Simulation summary

According to HSE06 hybrid DFT, AgZn2InS4 (space group I-4) has a unit cell volume of 354.6 Å³, a number of formula units Z of 2 and a volume per atom of 22.16 Å³.
At the r2SCAN meta-GGA level, NiRhCuIn (space group F-43m) shows a unit cell volume of 221.8 Å³ and a number of formula units Z of 4.
According to GGA-PBE, BiAu$_{3}$ (space group Pmmn) has a unit-cell volume (8 atoms) of 170.9 Å³.
At the r2SCAN meta-GGA level, Nb6VRu5 (space group Cmmm) shows a unit cell volume (Z = 2) of 376.1 Å³ and a volume per atom of 15.67 Å³.
At the HSE06+D3 level, CeSi (space group Pnma) shows a cell volume V (8 atoms) of 187.1 Å³.
At the GGA-PBEsol level, Ru4Ni2Al3Ga3 (space group I4/mmm) shows a cell volume V of 307.7 Å³ and a number of atoms in the cell of 24.
According to r2SCAN+rVV10, C$_{8}$H$_{16}$FeN$_{4}$Na$_{2}$O$_{4}$S$_{2}$ (space group P2$_{1}$/c) has a unit cell volume (74 atoms) of 738.5 Å³.
According to PET-MAD-S 1.6 (machine-learned potential), ordered Sc$_{0.6}$Ga$_{0.2}$Al$_{0.2}$N (space group Cm) has a unit cell volume of 207.8 Å³ and a number of atoms in the cell of 20.
At the r2SCAN meta-GGA level, ScLa$_{2}$Ca (space group P4/mmm) shows a unit-cell volume of 144.6 Å³ and a number of formula units Z of 1.
According to r2SCAN meta-GGA, Tl2Ce2O7 (space group Fd-3m) has a unit cell volume of 1307 Å³ and a number of atoms in the cell of 88.
At the r2SCAN meta-GGA level, BiSn$_{2}$Ag$_{6}$Au$_{3}$ (space group P3m1) shows a volume of the conventional unit cell of 238.3 Å³ and a number of formula units Z of 1.
At the OFR2 level, GaZn$_{3}$Ba (space group I4mm) shows a volume of the conventional unit cell of 212.2 Å³, a number of atoms in the cell of 10 and a volume per atom of 21.22 Å³.
At the GGA-PBEsol level, Ti4SiC3 (space group Pm-3m) shows a unit cell volume (Z = 1) of 91.02 Å³.
According to GGA-PBEsol, AlCuTa (space group Amm2) has a conventional cell volume (Z = 8) of 340.6 Å³.
According to r2SCAN meta-GGA, Ba2Pt3Ga5 (space group Ibam) has a volume of the unit cell (40 atoms) of 843.6 Å³.
According to r2SCAN meta-GGA, Sr2Ca6Si3Ge (space group Pm) has a unit cell volume (12 atoms) of 349.4 Å³ and a volume per atom of 29.12 Å³.
At the GGA-PBEsol level, CuAu-type InAgS$_{2}$ shows a unit cell volume of 95.17 Å³ and a number of atoms in the cell of 4.
According to BEEF-vdW, Pb2CdSe2Te (space group P3m1) has a volume of the unit cell (Z = 1) of 182.4 Å³.
According to HSE06 hybrid DFT, OsSi$_{2}$ (space group P4/mmm) has a unit cell volume of 43.42 Å³ and a number of formula units Z of 1.
At the r2SCAN+rVV10 level, Na2Ca2Ta3O10 (space group I4/mmm) shows a unit cell volume of 439.3 Å³ and a number of formula units Z of 2.
According to HSEsol, VHfTaC3 (space group Imm2) has a volume of the unit cell (Z = 2) of 126.8 Å³.
According to GGA-PBE, Tb2PdCd (space group Fm-3m) has a cell volume V of 385.8 Å³ and a number of atoms in the cell of 16.
At the r2SCAN+rVV10 level, Au$_{2}$KP (space group P4/nmm) shows a volume of the unit cell of 196.3 Å³ and a number of atoms in the cell of 8.
At the GGA-PBEsol level, defect chalcopyrite Al$_{2}$CdS$_{4}$ shows a unit cell volume (Z = 2) of 309.3 Å³.